With PET-OMAD-S (machine-learned potential), we obtain for GaAg₃ (space group P-6m2) a lowest ω_opt(Γ) (< 0 if imaginary) of 47.16 cm-1, a coefficient of linear expansion at 300 K averaged over the three principal axes of 17.44 ×10⁻⁶ K⁻¹, a CTE perpendicular to c at 300 K of -3.763 ×10⁻⁶ K⁻¹, a c-axis coefficient of thermal expansion (CTE) at 300 K of 59.86 ×10⁻⁶ K⁻¹, a Grüneisen γ(300 K) of 2.189 and an isobaric heat capacity Cp at T = 300 K of 100.80 J/(mol K).

With PBEsol+DMFT, we obtain for VW₂Si₂Ge (space group Cmmm) a Sommerfeld constant of 10.968 mJ/(mol K²).

Calculations on GaAu₆Ge (space group P-1) with r2SCAN yield an energy above the hull (EAH) of 73 meV/atom, an E_coh of 3.39 eV atom⁻¹, a Fermi-level density of states of 0.25 per eV per atom, a band value of the electronic specific heat coefficient of 4.72 mJ/(mol K²), a calculated density of 15.42 g/cm^3 and a formation energy per atom including spin-orbit coupling of 0.014 eV atom⁻¹.

Calculations on CrV₂S₄Se₂ (space group P3m1) (biaxially strained by +1.5% in the (0001) plane) with PBEsol+DMFT yield a Sommerfeld constant of 27.954 mJ/(mol K²).

With r2SCAN, we obtain for CsCl-type AgLi (space group Pm-3m) a lattice vibrational entropy at 50 K of 13.8 J/(mol K), a lattice vibrational entropy at 100 K of 29.6 J/(mol K), a lattice vibrational entropy at 200 K of 53.4 J/(mol K), a lattice vibrational entropy at 298 K of 70.4 J/(mol K), a lattice vibrational entropy at 600 K of 103.4 J/(mol K) and a lattice vibrational entropy at 1000 K of 128.4 J/(mol K).

Calculations on B2 AlRh (space group Pm-3m) (under uniaxial strain of +2% in the [110] direction) with PBEsol+DMFT yield a Sommerfeld constant of 1.270 mJ/(mol K²).

Calculations on Mo₃Cr (space group Fm-3m) (at 5 gigapascals) with PBEsol+DMFT yield a Sommerfeld constant of 7.928 mJ/(mol K²).

With r2SCAN, we obtain for Y5BiP4 (space group R-3m) an energy above the hull (EAH) of 20 meV/atom, an E_coh of 5.35 eV atom⁻¹, a Fermi-level density of states of 0.17 per eV per atom, a band value of the electronic specific heat coefficient of 3.9 mJ/(mol K²), a calculated density of 5.29 g/cm^3 and a formation energy per atom including spin-orbit coupling of -1.704 eV atom⁻¹.

With r2SCAN, we obtain for Ag₄SeF₃ (space group I4/mmm) an energy above the hull (EAH) of 32 meV/atom, an E_coh of 2.98 eV atom⁻¹, a Fermi-level density of states of 0.50 per eV per atom, a band value of the electronic specific heat coefficient of 9.36 mJ/(mol K²) and a calculated density of 7.29 g/cm^3.

Calculations on CuIrRhSi (space group F-43m) with r2SCAN yield an energy above the hull (EAH) of 31 meV/atom, an E_coh of 5.76 eV atom⁻¹, a Fermi-level density of states of 0.30 per eV per atom, a band value of the electronic specific heat coefficient of 2.88 mJ/(mol K²), a calculated density of 12.77 g/cm^3 and a formation energy per atom including spin-orbit coupling of -0.462 eV atom⁻¹.

Calculations on Zr4Ir2Co (space group R-3m) (+2% biaxial strain in the (0001) plane) with PBEsol+DMFT yield a Sommerfeld constant of 25.263 mJ/(mol K²).

With r2SCAN, we obtain for Zn₃AuNi₂Zr₂Hf (space group Amm2) an energy above the hull (EAH) of 5 meV/atom, an E_coh of 4.35 eV atom⁻¹, a Fermi-level density of states of 0.56 per eV per atom, a band value of the electronic specific heat coefficient of 11.88 mJ/(mol K²), a calculated density of 9.91 g/cm^3 and a formation energy per atom including spin-orbit coupling of -0.480 eV atom⁻¹.

With r2SCAN, we obtain for Li₃SbO₄ (space group P2/c) a lattice vibrational entropy at 50 K of 4.0 J/(mol K), a lattice vibrational entropy at 100 K of 21.6 J/(mol K), a lattice vibrational entropy at 200 K of 75.2 J/(mol K), a lattice vibrational entropy at 298 K of 128.0 J/(mol K), a lattice vibrational entropy at 600 K of 246.4 J/(mol K) and a lattice vibrational entropy at 1000 K of 343.2 J/(mol K).

With r2SCAN+rVV10, we obtain for Ag₂TlRb₂Br₇ (space group I4/mmm) an energy above the hull (EAH) of 34 meV/atom, an E_coh of 2.74 eV atom⁻¹, a Fermi-level density of states of 0.18 per eV per atom, a band value of the electronic specific heat coefficient of 5.0 mJ/(mol K²), a calculated density of 5.01 g/cm^3 and a formation energy per atom including spin-orbit coupling of -0.994 eV atom⁻¹.

With r2SCAN, we obtain for UMnB4 (space group Pbam) an energy above the hull (EAH) of 11 meV/atom, an E_coh of 6.13 eV atom⁻¹, a Fermi-level density of states of 0.32 per eV per atom, a band value of the electronic specific heat coefficient of 4.56 mJ/(mol K²), a calculated density of 9.61 g/cm^3 and a formation energy per atom including spin-orbit coupling of -0.576 eV atom⁻¹.

With r2SCAN+U, we obtain for Sr3MnSb2O9 (space group P-3m1) an energy above the hull (EAH) of 26 meV/atom, a Fermi-level density of states of 0.016 per eV per atom, a band value of the electronic specific heat coefficient of 0.6 mJ/(mol K²), a calculated density of 5.94 g/cm^3 and a formation energy per atom including spin-orbit coupling of -2.462 eV atom⁻¹.